Computed values

LiF | vdW-DF-cx | volume of the unit cell (8 atoms) 66.40 Å³ | volume per atom 8.300 Å³
tetragonal CaVS3 (P4mm, No. 99) | PBE | volume of the unit cell 113.8 Å³ | number of atoms in the cell 5